Compound, Space group, Method, Result
Na₂SnGeF₄Br₂, "Pm, no. 6", DFT (PBEsol), volume of the unit cell (10 atoms) 196.1 Å³
sodium lanthanum titanate, "Fm-3m, no. 225", DFT (PBE), volume of the unit cell (40 atoms) 474.5 Å³